Computed values

[r2SCAN+rVV10] CaCl₆CuTl₂ (P4/mmm): magnetization M = 0.00 Bohr magnetons per atom